{"compound": "K5VI8", "space_group": "Cmmm", "method": "r²SCAN+U+rVV10", "potassium 3p occupation number per atom": 6.0, "band center ε_3p − E_VBM of occupied K states [eV]": -12.45, "vanadium 3d occupation number per atom": 3.5, "band center ε_3d − E_VBM of occupied V states [eV]": -1.35, "iodine 5p occupation number per atom": 5.6, "band center ε_5p − E_VBM of occupied I states [eV]": -0.92}
{"compound": "Sc5Ni2Te2", "space_group": "Pnma", "method": "r2SCAN meta-GGA", "tellurium 5p occupation number per atom": 4.7, "EF-referenced center of mass of the occupied Te 5p partial DOS [eV]": -4.24}
{"compound": "SrIr4B4", "space_group": "P42/n", "method": "r2SCAN meta-GGA", "iridium 5d occupation number per atom": 7.9, "EF-referenced center of mass of the occupied Ir 5d partial DOS [eV]": -3.98, "boron 2p occupation number per atom": 2.5, "EF-referenced center of mass of the occupied B 2p partial DOS [eV]": -5.16}
{"compound": "SrIr2Zn2B", "space_group": "P4/mmm", "method": "r2SCAN meta-GGA", "iridium 5d occupation number per atom": 8.2, "EF-referenced center of mass of the occupied Ir 5d partial DOS [eV]": -3.29, "zinc 3d occupation number per atom": 10, "EF-referenced center of mass of the occupied Zn 3d partial DOS [eV]": -7.30, "boron 2p occupation number per atom": 2.7, "EF-referenced center of mass of the occupied B 2p partial DOS [eV]": -4.47}